Calculated properties

Calculations on TcTlCsFCl5 (space group P4mm) with PBEsol yield a cell volume V (Z = 2) of 465.6 Å³.
Calculations on Ta2GaCl6 (space group C2/m) with r2SCAN+rVV10 yield a conventional cell volume (18 atoms) of 416.2 Å³.
With SevenNet-0 (machine-learned potential), we obtain for Ba3P2Se8 (space group R-3m) a unit cell volume (hexagonal axes, Z = 3) of 1191 Å³ and a volume per atom of 30.54 Å³.
Calculations on Sn3Ge (space group C2/m) with PET-MAD-S 1.6 (machine-learned potential) yield a volume of the unit cell (16 atoms) of 517.1 Å³ and a volume per atom of 32.32 Å³.
With r2SCAN, we obtain for VCu3O4 (space group I-42m) a conventional cell volume (16 atoms) of 184.5 Å³.
Calculations on C (space group Fmmm) with LDA yield a conventional cell volume of 69.00 Å³, a number of atoms in the cell of 8 and a volume per atom of 8.625 Å³.
With HSE06, we obtain for GaCsBr4 (space group Pnma) a volume of the conventional unit cell of 984.5 Å³ and a number of atoms in the cell of 24.
With PBEsol, we obtain for Co3Pd2Si10 (space group R-3m) a volume of the conventional unit cell (hexagonal axes, 45 atoms) of 616.5 Å³.
Calculations on Ag2SiS3 (space group P21/c) with HSE06 yield a unit cell volume (24 atoms) of 531.4 Å³.
With r2SCAN+rVV10, we obtain for GeBi4STe6 (space group P-3m1) a conventional cell volume (Z = 1) of 385.8 Å³.
With MACE-MPA-0 (machine-learned potential), we obtain for AlB2-type CrB2 a unit cell volume of 22.56 Å³, a number of atoms in the cell of 3 and a volume per atom of 7.520 Å³.
With HSE06, we obtain for CaNi2O3(O2) (space group Pmmn) a unit cell volume (16 atoms) of 204.5 Å³ and a volume per atom of 12.78 Å³.
Calculations on Al3In2As5 (space group R3m) with r2SCAN yield a cell volume V (hexagonal axes) of 750.3 Å³ and a number of formula units Z of 3.
Calculations on V2CrMn (space group F-43m) with r2SCAN yield a cell volume (16 atoms) of 207.2 Å³.
Calculations on WP (space group P-6m2) with MACE-MPA-0 (machine-learned potential) yield a unit-cell volume of 28.77 Å³ and a number of atoms in the cell of 2.
Calculations on NaNbS2 (space group P63/mmc) with PBE yield a unit-cell volume (Z = 2) of 144.4 Å³.